Simulation summary

Crystal; Symmetry; Functional; Imaginary part of the interband dielectric function at 0.5 eV; Imaginary part of the interband dielectric function at 0.75 eV; Imaginary part of the interband dielectric function at 1 eV; Imaginary part of the interband dielectric function at 1.25 eV; Imaginary part of the interband dielectric function at 1.5 eV; Imaginary part of the interband dielectric function at 2 eV
tetragonal Y2Pd4SnGe3; P-4m2; DFT-r2SCAN; 44; 25; 24; 21; 23; 9.6
Y3Au4Si4; Immm; DFT-r2SCAN; 47; 41; 26; 24; 17; 10